Calculated properties

| Crystal | Space group | Case | Theory | Remark | Result |
|---|---|---|---|---|---|
| double perovskite Ba2MgMoO6 | - | N(O) center | r2SCAN with HSE06 band edges | further charges may be stable | zero-phonon line energy E_ZPL for capture of an electron by the defect with charge 0 1.98 eV; Franck–Condon shift for electron capture at charge 0 1.28 eV; average phonon energy ⟨ħω⟩ for electron trapping at a defect of charge 0 57 meV; lower limit of the Huang-Rhys parameter for electron capture at q = 0 22.5; classical electron capture barrier for charge state 0 0.10 eV |
| sinoite (disilicon dinitride oxide) | - | (100)-plane biaxial strain: +0.8% | r²SCAN | - | strain energy per atom 1.419 meV atom⁻¹; mean in-plane stress (negative in compression) 2.395 GPa |
| Ti3Ir2Au | P4/mmm | Ir-193 Mossbauer data | r²SCAN | - | Ir isomer shift relative to Ir metal 1.37 mm/s |
| Y2PS | P4/mmm | - | r²SCAN | - | electric field gradient V_zz at P 0.39 ×10²¹ V/m²; η_Q(P) 0.00; electric field gradient V_zz at S -0.83 ×10²¹ V/m²; η_Q(S) 0.00; modulus of the sulfur nuclear quadrupole coupling e²Qq/h 1.39 MHz; highest pure quadrupole resonance frequency of sulfur 0.696 MHz |